DFT results

Li2SnSe3 [Cc] was studied in r2SCAN and r2SCAN+rVV10 (remark: signs depend on the cell's orientation), where its electronic part of the linear electro-optic coefficient r33 equals -4.12 pm/V, its electronic part of the linear electro-optic coefficient r11 equals -1.28 pm/V, its electronic part of the linear electro-optic coefficient r53 equals -1.18 pm/V, its electronic part of the linear electro-optic coefficient r13 equals 0.67 pm/V, its electronic part of the linear electro-optic coefficient r21 equals 0.40 pm/V and its electronic part of the linear electro-optic coefficient r42 equals 0.98 pm/V.
ZrTe5 [Cm] was studied in r2SCAN and r2SCAN+rVV10 (remark: signs depend on the cell's orientation), where its electronic part of the linear electro-optic coefficient r42 equals 1.49 pm/V, its electronic part of the linear electro-optic coefficient r11 equals -4.61 pm/V, its electronic part of the linear electro-optic coefficient r51 equals -1.69 pm/V, its electronic part of the linear electro-optic coefficient r62 equals -0.05 pm/V, its electronic part of the linear electro-optic coefficient r21 equals -0.02 pm/V and its electronic part of the linear electro-optic coefficient r53 equals -0.95 pm/V.
Ga2SnO4 [Ama2] was studied in DFT-r2SCAN (remark: signs depend on the cell's orientation), where its electronic part of the linear electro-optic coefficient r51 equals 0.46 pm/V, its electronic part of the linear electro-optic coefficient r42 equals 0.15 pm/V, its electronic part of the linear electro-optic coefficient r33 equals 1.27 pm/V, its electronic part of the linear electro-optic coefficient r13 equals 0.47 pm/V and its electronic part of the linear electro-optic coefficient r23 equals 0.16 pm/V.
InAsO3 [R3m] was studied in DFT-r2SCAN (remark: signs depend on the cell's orientation), where its electronic part of the linear electro-optic coefficient r33 equals -2.15 pm/V, its electronic part of the linear electro-optic coefficient r22 equals -0.30 pm/V, its electronic part of the linear electro-optic coefficient r51 equals 0.17 pm/V and its electronic part of the linear electro-optic coefficient r13 equals 0.16 pm/V.
Within r2SCAN and r2SCAN+rVV10, ordered Mg0.5Zn0.5Se [Pmn2_1] (remark: signs depend on the cell's orientation) is found to have an electronic part of the linear electro-optic coefficient r13 of 1.55 pm/V, an electronic part of the linear electro-optic coefficient r51 of 1.58 pm/V, an electronic part of the linear electro-optic coefficient r23 of -1.42 pm/V, an electronic part of the linear electro-optic coefficient r42 of -1.40 pm/V and an electronic part of the linear electro-optic coefficient r33 of 0.07 pm/V.
Within DFT-r2SCAN, ordered Hf0.5Zr0.5O2 [I4_1md] (remark: signs depend on the cell's orientation) is found to have an electronic part of the linear electro-optic coefficient r13 of 0.00 pm/V, an electronic part of the linear electro-optic coefficient r51 of 0.00 pm/V and an electronic part of the linear electro-optic coefficient r33 of 0.01 pm/V.
La2Se2S [Cmc21] was studied in r2SCAN and r2SCAN+rVV10 (remark: signs depend on the cell's orientation), where its electronic part of the linear electro-optic coefficient r13 equals 1.21 pm/V, its electronic part of the linear electro-optic coefficient r51 equals 1.24 pm/V, its electronic part of the linear electro-optic coefficient r33 equals -1.82 pm/V, its electronic part of the linear electro-optic coefficient r23 equals -0.62 pm/V and its electronic part of the linear electro-optic coefficient r42 equals -0.67 pm/V.
tetragonal diarsenic pentoxide was studied in DFT-r2SCAN (remark: signs depend on the cell's orientation), where its electronic part of the linear electro-optic coefficient r41 equals 0.00 pm/V.
Within DFT-r2SCAN, AuAsO4 [I-4] (remark: signs depend on the cell's orientation) is found to have an electronic part of the linear electro-optic coefficient r51 of 3.05 pm/V, an electronic part of the linear electro-optic coefficient r41 of -3.72 pm/V, an electronic part of the linear electro-optic coefficient r13 of 1.85 pm/V and an electronic part of the linear electro-optic coefficient r63 of -2.26 pm/V.